{"compound": "Sc6InGa5", "space_group": "Immm", "method": "r²SCAN", "unit cell volume (Z = 2) [Å³]": 462.0}
{"compound": "protactinium scandium carbide PaScC2", "space_group": "I4_1/amd, No. 141", "method": "r²SCAN", "volume of the conventional unit cell (Z = 4) [Å³]": 240.8, "volume per atom [Å³]": 15.05}
{"compound": "In6N5P", "space_group": "P3m1, No. 156", "method": "PBEsol", "unit cell volume [Å³]": 202.3, "number of atoms in the cell": 12, "volume per atom [Å³]": 16.86}
{"compound": "magnesium silver indium sulfide Mg2AgInS4", "space_group": "Fmm2, No. 42", "method": "PBEsol", "cell volume [Å³]": 740.5, "number of formula units Z": 4}
{"compound": "dipotassium trithionate", "space_group": "Pnma, No. 62", "method": "r²SCAN", "unit cell volume (44 atoms) [Å³]": 769.6}
{"compound": "Sr2Al3Si4", "space_group": "Cmce", "method": "r²SCAN", "volume of the conventional unit cell (36 atoms) [Å³]": 727.6, "volume per atom [Å³]": 20.21}
{"compound": "LaB2C6", "space_group": "P6/mmm, No. 191", "method": "PBEsol", "cell volume [Å³]": 107.4, "number of formula units Z": 1}
{"compound": "Cs3PSe3", "space_group": "R3m", "method": "r²SCAN", "cell volume V (hexagonal axes, Z = 3) [Å³]": 796.4}